silver tetrathioarsenate (Ag3AsS4) (Pmn21, no. 31) was studied in r2SCANh, where its volume of the conventional unit cell equals 361.9 Å³ and its number of formula units Z equals 2.

Pb2In2Ca (C2/m, no. 12) was studied in r2SCAN, where its cell volume equals 285.7 Å³ and its number of atoms in the cell equals 10.

Within PBEsol, indium orthoarsenate (InAsO4) (I41/amd, no. 141) is found to have a cell volume (24 atoms) of 294.1 Å³ and a volume per atom of 12.25 Å³.

Ga2PAs (P3m1, no. 156) was studied in CHGNet 0.3.0+D3(BJ) (machine-learned potential), where its cell volume V equals 255.1 Å³ and its number of formula units Z equals 3.

TiHf3O8 (Pmm2, no. 25) was studied in MACE-MPA-0 (machine-learned potential), where its unit-cell volume (12 atoms) equals 133.0 Å³ and its volume per atom equals 11.08 Å³.

Pd2Ta (Cmcm, no. 63) was studied in HSE06 (remark: doubtful), where its volume of the unit cell equals 188.6 Å³, its number of formula units Z equals 4 and its volume per atom equals 15.71 Å³.

Within PBE, Sn2CGe (R3m, no. 160) is found to have a unit-cell volume (hexagonal axes, 24 atoms) of 555.9 Å³ and a volume per atom of 23.16 Å³.

V3Ni2CuCa2O12 (C2/c, no. 15) was studied in r2SCAN+U, where its unit cell volume equals 1885 Å³ and its number of atoms in the cell equals 160.

PbTiScN (P-6m2, no. 187) was studied in r2SCAN, where its conventional cell volume (16 atoms) equals 259.2 Å³ and its volume per atom equals 16.20 Å³.

Within r2SCAN, Rb2Mn3O8Se2 (C2, no. 5) is found to have a volume of the unit cell of 499.8 Å³ and a number of atoms in the cell of 30.

AgRuY2C (P4/mmm, no. 123) was studied in PBEsol, where its volume of the unit cell equals 93.57 Å³ and its number of formula units Z equals 1.

Within r2SCAN+rVV10, Y7BCl12 (R-3, no. 148) is found to have a unit cell volume (hexagonal axes) of 1511 Å³ and a number of atoms in the cell of 60.

CrVO4 (C2/m) was studied in r2SCAN+U, where its volume of the unit cell (Z = 4) equals 271.7 Å³.

spinel cadmium thiochromite was studied in PBE0, where its cell volume (Z = 8) equals 1086 Å³.

Within HSE06, Pa2MgO6 (P-31m, no. 162) is found to have a conventional cell volume of 128.6 Å³ and a number of formula units Z of 1.

Within PBEsol, Zn4Ag5V (P4/mmm, no. 123) is found to have a unit cell volume (Z = 1) of 151.2 Å³.